DFT results

| crystal | symmetry | method | result |
|---|---|---|---|
| MnAu₃ intermetallic | Pmmn | DFT (r2SCAN) | Js 0.76 T; spin polarization at the Fermi level -22 % |
| RbFeSbF₆ | P1 | r2SCAN+U | Js 0.30 T |